Calculated properties

At the HSE06 + SOC level, holes in K3MoO3(PO4) (C2/m) (remark: The holes are so heavy that they may hop rather than move in bands, which the calculation assumes) shows a Seebeck coefficient at 600 K and a carrier concentration of 1e+18 cm⁻³ of 758 μV K⁻¹, a Seebeck coefficient at 600 K and a carrier concentration of 1e+19 cm⁻³ of 560 μV K⁻¹, a Seebeck coefficient at 600 K and a carrier concentration of 1e+20 cm⁻³ of 361 μV K⁻¹ and a Seebeck coefficient at 600 K and a carrier concentration of 1e+21 cm⁻³ of 154 μV K⁻¹. According to r2SCAN + SOC, electrons in CaHfSiO5 (C2/c) has a Seebeck coefficient at 600 K and a carrier concentration of 1e+18 cm⁻³ of -597 μV K⁻¹, a Seebeck coefficient at 600 K and a carrier concentration of 1e+19 cm⁻³ of -400 μV K⁻¹, a Seebeck coefficient at 600 K and a carrier concentration of 1e+20 cm⁻³ of -216 μV K⁻¹ and a Seebeck coefficient at 600 K and a carrier concentration of 1e+21 cm⁻³ of -86 μV K⁻¹. According to r2SCAN + SOC, electrons in Sr3B6O11F2 (P21) has a Seebeck coefficient at 600 K and a carrier concentration of 1e+18 cm⁻³ of -522 μV K⁻¹, a Seebeck coefficient at 600 K and a carrier concentration of 1e+19 cm⁻³ of -325 μV K⁻¹ and a Seebeck coefficient at 600 K and a carrier concentration of 1e+20 cm⁻³ of -146 μV K⁻¹. According to r2SCAN + SOC, conduction-band electrons in Cu2MgO4 (#88) (remark: The undoped crystal's own electrons and holes change the coefficient by 10 μV/K or more up to 10¹⁹ per cm³ at 900 K, and the second set's often at heavier doping and lower temperature too. Those values hang on the gap, and on giving electrons and holes the same relaxation time. r2SCAN usually makes a gap too narrow) has a Seebeck coefficient at 600 K and a carrier concentration of 1e+18 cm⁻³ of -669 μV K⁻¹, a Seebeck coefficient at 600 K and a carrier concentration of 1e+19 cm⁻³ of -477 μV K⁻¹, a Seebeck coefficient at 600 K and a carrier concentration of 1e+20 cm⁻³ of -281 μV K⁻¹ and a Seebeck coefficient at 600 K and a carrier concentration of 1e+21 cm⁻³ of -108 μV K⁻¹.